crystal; symmetry; theory; strongest infrared line [cm-1]; strongest infrared line's intensity [km/mol]; total infrared intensity [km/mol]; highest polar longitudinal frequency [cm-1]
Zn2VO3(PO4); #8; r2SCAN; 821; 1768; 10763; 1133
KTlCl4; #88; r2SCAN+rVV10 and r2SCAN; 275; 263; 685; 300
Sr4VMoO8; #12; r2SCAN+U and HSE06; 380; 3201; 14724; 746
GeSiS3; #14; r2SCAN+rVV10 and r2SCAN; 457; 496; 2197; 626
WMoSeS3; P-6m2; r2SCAN+rVV10 and r2SCAN; 295; 49.3; 82.6; 468
Ca3Fe2N4; #44; r2SCAN and HSE06; 791; 2716; 6694; 870
leonardsenite (MgAlF5·2H2O); -; r2SCAN; 3668; 1659; 6308; 3716
double perovskite NaLaFeWO6; -; r2SCAN+U and HSE06; 341; 1197; 9981; 892
Ba3Nb2O2(PO4)4; #2; r2SCAN; 896; 4628; 24960; 1185
Cu3ScO6; Cmmm; r2SCAN and HSE06; 410; 1115; 5622; 701
CdZnSe2; #122; r2SCAN+rVV10 and r2SCAN; 198; 189; 665; 240
Pd2AuF8; #12; r2SCAN and HSE06; 516; 1518; 3109; 603
CdPtF6; R-3; r2SCAN; 559; 884; 1707; 636
Rb2PrCl5; #62; r2SCAN+rVV10 and r2SCAN; 212; 189; 1056; 257
LaGaSe2; #6; r2SCAN+rVV10 and r2SCAN; 135; 347; 1115; 239
perovskite KCuF3; #140; r2SCAN and HSE06; 492; 338; 983; 565